DFT results

[HSE06 + spin-orbit coupling] Ba2Zn7F18 in P-1, holes in the valence band (remark: The holes are so heavy that they may hop rather than move in bands, which the calculation assumes): peak τ-scaled power factor σS²/τ at 300 K = 8.4 ×10¹⁰ W/(m K² s), peak τ-scaled power factor σS²/τ at 600 K = 9.6 ×10¹⁰ W/(m K² s), peak τ-scaled power factor σS²/τ at 900 K = 9.7 ×10¹⁰ W/(m K² s)
[r²SCAN + spin-orbit coupling] CrN2 (chromium dinitride) in P-6m2, holes in the valence band (remark: The undoped crystal's own electrons and holes change the coefficient by 10 μV/K or more up to 10¹⁸ per cm³ at 600 K and up to 10¹⁹ at 900 K, and the second set's often at heavier doping and lower temperature too. Those values hang on the gap, and on giving electrons and holes the same relaxation time. r2SCAN usually makes a gap too narrow. HSE06 gives these bands a gap of 0.47 eV): peak τ-scaled power factor σS²/τ at 300 K = 6.2 ×10¹⁰ W/(m K² s), peak τ-scaled power factor σS²/τ at 600 K = 19 ×10¹⁰ W/(m K² s), peak τ-scaled power factor σS²/τ at 900 K = 44 ×10¹⁰ W/(m K² s)